DFT results

Formula & Space group & System & lab value & Method & Remark & Result \\
\hline
MgAl2S4 (magnesium thioaluminate) & R-3m & vacancy on the aluminum sublattice (V_Al) & - & r²SCAN+rVV10 with HSE06 band edges & further charges may be stable & (+/0) defect level above the top of the valence band 0.85 eV; (+/0) defect level below the bottom of the conduction band 2.13 eV; (0/-) defect level above the top of the valence band 0.97 eV; (0/-) defect level below the bottom of the conduction band 2.01 eV; (-/3-) defect level above the top of the valence band 1.60 eV; (-/3-) defect level below the bottom of the conduction band 1.38 eV \\
Cu2In2SeS3 & C2 & Cu vacancy & - & HSE06 & - & (0/-) defect level above the top of the valence band 0.05 eV; (0/-) defect level below the bottom of the conduction band 1.04 eV \\
CuInZrSe3 & Cmcm & copper on the zirconium site (Cu_Zr) & - & r²SCAN with HSE06 band edges & further charges may be stable & (0/-) defect level above the top of the valence band 0.00 eV; (0/-) defect level below the bottom of the conduction band 0.79 eV; (-/2-) defect level above the top of the valence band 0.00 eV; (-/2-) defect level below the bottom of the conduction band 0.78 eV; (2-/3-) defect level above the top of the valence band 0.01 eV; (2-/3-) defect level below the bottom of the conduction band 0.78 eV \\
amorphous Si4N2O5 & - & chlorine at an interstitial site (Cl_i), mean over sites & - & HSE06 & this method failed its lab check in oxides; a learned potential made the glass; HSE06 spreads holes too much in silica & (+/0) defect level above the top of the valence band 1.05 eV; (+/0) defect level below the bottom of the conduction band 4.41 eV; (0/-) defect level above the top of the valence band 1.46 eV; (0/-) defect level below the bottom of the conduction band 3.99 eV \\
AlN (aluminum nitride) & - & scandium incorporated on the aluminum sublattice complexed with silicon incorporated on the aluminum sublattice (Sc_Al–Si_Al) & - & r²SCAN & - & (+/0) defect level above the top of the valence band 4.50 eV; (0/-) defect level above the top of the valence band 4.77 eV \\
diamond cubic Si & Fd-3m & O on Si's site & Si (Fd-3m): defect level above the valence band = 0.35 eV (for O, acceptor), defect level below the conduction band = 0.16 eV (for O, acceptor (-/0), off-centre substitutional site) & r²SCAN with HSE06 band edges & further charges may be stable & (0/-) defect level above the top of the valence band 0.95 eV; (0/-) defect level below the bottom of the conduction band 0.19 eV \\
MgGa4O7 & C2/c & Mn on Mg's site & - & r²SCAN with HSE06 band edges & - & (2+/+) defect level above the top of the valence band 0.72 eV; (2+/+) defect level below the bottom of the conduction band 3.78 eV; (+/0) defect level above the top of the valence band 2.73 eV; (+/0) defect level below the bottom of the conduction band 1.78 eV \\
Ag2CdSnSe3S & Cm & fluorine incorporated on the selenium sublattice (F_Se), site 4b at 0.12 0.24 0.74 & - & DD-RSH-CAM & - & (+/0) defect level above the top of the valence band 1.10 eV; (+/0) defect level below the bottom of the conduction band 0.01 eV \\
chalcopyrite-type zinc silicon phosphide & - & vacancy on the phosphorus sublattice (V_P) & - & HSE06 & - & (+/0) defect level above the top of the valence band 0.94 eV; (+/0) defect level below the bottom of the conduction band 1.05 eV; (0/-) defect level above the top of the valence band 1.17 eV; (0/-) defect level below the bottom of the conduction band 0.82 eV \\
orthorhombic lanthanum lutetium oxide & - & hydrogen at an interstitial site (H_i) & - & DD-RSH-CAM & further charges may be stable & (+/-) defect level above the top of the valence band 4.57 eV; (+/-) defect level below the bottom of the conduction band 3.02 eV \\
Ca2BiO2(AsO4) & Cmc21 & vacancy on the arsenic sublattice (V_As) & - & r²SCAN with HSE06 band edges & further charges may be stable & (2-/3-) defect level above the top of the valence band 2.17 eV; (2-/3-) defect level below the bottom of the conduction band 2.36 eV; (3-/5-) defect level above the top of the valence band 2.58 eV; (3-/5-) defect level below the bottom of the conduction band 1.95 eV \\
PdSe2O5 & C2/c & copper at an interstitial site (Cu_i) & - & HSE06 & further charges may be stable & (+/0) defect level above the top of the valence band 2.10 eV; (+/0) defect level below the bottom of the conduction band 0.75 eV \\
wurtzite cadmium selenide & P63mc & lanthanum incorporated on the cadmium sublattice (La_Cd) & - & DD-RSH-CAM & further charges may be stable & (+/0) defect level above the top of the valence band 2.09 eV; (+/0) defect level below the bottom of the conduction band 0.02 eV \\
Ag2HgGeTe2S2 & C2 & vacancy on the germanium sublattice (V_Ge) & - & r²SCAN+rVV10 with HSE06 band edges & - & (2+/0) defect level above the top of the valence band 0.37 eV; (2+/0) defect level below the bottom of the conduction band 0.49 eV; (0/-) defect level above the top of the valence band 0.83 eV; (0/-) defect level below the bottom of the conduction band 0.03 eV \\
SrCuSb & P63/mmc & Nd on Sr's site & - & r²SCAN+rVV10 with HSE06 band edges & 4f levels left out & (+/0) defect level above the top of the valence band 0.24 eV; (+/0) defect level below the bottom of the conduction band 0.16 eV \\
BaCaMgAsP & Cmc21 & As vacancy & - & DD-RSH-CAM & further charges may be stable & (3+/2+) defect level above the top of the valence band 0.01 eV; (3+/2+) defect level below the bottom of the conduction band 1.46 eV; (2+/+) defect level above the top of the valence band 0.59 eV; (2+/+) defect level below the bottom of the conduction band 0.88 eV; (+/0) defect level above the top of the valence band 1.45 eV; (+/0) defect level below the bottom of the conduction band 0.02 eV \\
ScInO3 & R-3 & vacancy on the scandium sublattice (V_Sc) & - & HSE06 & - & (-/3-) defect level above the top of the valence band 1.84 eV; (-/3-) defect level below the bottom of the conduction band 3.04 eV \\
Cu2ZnSiS4 & Pmn21 & Si vacancy & - & r²SCAN with HSE06 band edges & further charges may be stable & (2-/3-) defect level above the top of the valence band 1.98 eV; (2-/3-) defect level below the bottom of the conduction band 0.69 eV \\
cubic inverse perovskite Ca3GeO & - & vacancy on the calcium sublattice (V_Ca) & - & HSE06 & - & (0/-) defect level above the top of the valence band 0.00 eV; (0/-) defect level below the bottom of the conduction band 0.49 eV; (-/2-) defect level above the top of the valence band 0.01 eV; (-/2-) defect level below the bottom of the conduction band 0.47 eV \\
TbSF & P4/nmm & vacancy on the fluorine sublattice (V_F) & - & r²SCAN with HSE06 band edges & 4f levels left out & (+/0) defect level above the top of the valence band 2.15 eV; (+/0) defect level below the bottom of the conduction band 0.02 eV \\
SrBe3O4 & P-62c & lithium incorporated on the strontium sublattice (Li_Sr) & - & DD-RSH-CAM & further charges may be stable & (0/-) defect level above the top of the valence band 2.59 eV; (0/-) defect level below the bottom of the conduction band 5.12 eV \\
Ruddlesden–Popper Ba3Zr2O7 & - & oxygen interstitial (O_i) & - & HSE06 & - & (0/2-) defect level above the top of the valence band 2.56 eV; (0/2-) defect level below the bottom of the conduction band 2.12 eV \\
Ca3WO6 & R-3 & interstitial H & - & r²SCAN with HSE06 band edges & - & (+/0) defect level above the top of the valence band 3.64 eV; (+/0) defect level below the bottom of the conduction band 1.24 eV \\
Mg2CdTe3 & Cc & vanadium incorporated on the magnesium sublattice, site 4a at 0 0.08 0 & - & HSE06 & - & (+/0) defect level above the top of the valence band 0.90 eV; (+/0) defect level below the bottom of the conduction band 1.81 eV \\